DFT results

At the PET-OMAD-S (machine-learned potential) level, trigonal Hf₆O in P-31m, No. 162 (fixed Ti₆O cell) shows a lowest ω_opt(Γ) (< 0 if imaginary) of 93.71 cm-1.
At the HISS level, hexagonal TiC in P-6m2, No. 187 shows a lowest ω_opt(Γ) (< 0 if imaginary) of -259.2 cm-1.
According to HSE06, infinite-layer LaNiO₂ (ε_biax = -2.4% in the (001) plane, all other strains zero) (remark: doubtful) has a lowest ω_opt(Γ) (< 0 if imaginary) of -201.5 cm-1.
At the HSE06 level, cubic MgTiCuZn in F-43m, No. 216 (at 20 GPa) shows a lowest ω_opt(Γ) (< 0 if imaginary) of 169.7 cm-1.
According to PBEsol, rhombohedral Cs₂Ge₂O₃ in R-3m, No. 166 has a lowest ω_opt(Γ) (< 0 if imaginary) of -43.35 cm-1.
At the MACE-MPA-0 (machine-learned potential) level, CoAlSi in F-43m shows a lowest ω_opt(Γ) (< 0 if imaginary) of 236.7 cm-1.
At the PET-OMat-S (machine-learned potential) level, Ti5WIn2 in I4/mmm shows a lowest ω_opt(Γ) (< 0 if imaginary) of 90.33 cm-1.
At the SevenNet-0 (machine-learned potential) level, Ba2H2O2ClBr in P3m1 shows a lowest ω_opt(Γ) (< 0 if imaginary) of 29.79 cm-1.
According to r²SCAN, Fe2CuAl3 in P4/mmm (remark: doubtful: the run may have ended in a false, metastable or unconverged electronic or spin state) has a lowest ω_opt(Γ) (< 0 if imaginary) of -673.0 cm-1.
According to HISS, tetragonal Ru₆ZnSi in P4/mmm, No. 123 has a lowest ω_opt(Γ) (< 0 if imaginary) of 94.20 cm-1.
At the PBEsol level, BaSrAu2P2 in P-3m1 shows a lowest ω_opt(Γ) (< 0 if imaginary) of 57.57 cm-1.
According to r²SCAN, hexagonal LiPtGa in P6₃/mmc, No. 194 has a lowest ω_opt(Γ) (< 0 if imaginary) of -61.29 cm-1.
According to r²SCAN, tetragonal Al₅P₄As in I-4m2, No. 119 (ε_[100] = -1.2%, uniaxial) has a lowest ω_opt(Γ) (< 0 if imaginary) of 91.52 cm-1, an average κ_L at 300 K of 53.33 W m⁻¹ K⁻¹, a lattice thermal conductivity perpendicular to the c axis at 300 K of 63.62 W m⁻¹ K⁻¹ and an average κ_L at 300 K (isotopically pure) of 53.33 W m⁻¹ K⁻¹.
At the PET-MAD-S 1.6 (machine-learned potential) level, trigonal Ba₃S₂Se in P-3m1, No. 164 shows a lowest ω_opt(Γ) (< 0 if imaginary) of 62.65 cm-1, an average κ_L at 300 K of 4.347 W m⁻¹ K⁻¹, a lattice thermal conductivity perpendicular to the c axis at 300 K of 4.315 W m⁻¹ K⁻¹, a c-axis phonon thermal conductivity κ_ph at T = 300 K of 4.412 W m⁻¹ K⁻¹ and an average κ_L at 300 K (isotopically pure) of 4.383 W m⁻¹ K⁻¹.
According to r²SCAN, RuCo3Ni2 in P3m1 has a lowest ω_opt(Γ) (< 0 if imaginary) of 74.25 cm-1.
According to MACE-MPA-0 (machine-learned potential), trigonal Pb₆S₃Se₂Te in P3m1, No. 156 has a lowest ω_opt(Γ) (< 0 if imaginary) of 16.89 cm-1.